{"compound": "CaCo0.25Mg0.75Si2O6", "space_group": "C2/c", "system": "random alloy", "method": "r2SCAN+U", "ΔHf [eV atom⁻¹]": -3.18}
{"compound": "BeZn2Te3", "space_group": "Imm2, #44", "method": "GAM", "ΔHf [eV atom⁻¹]": -0.15}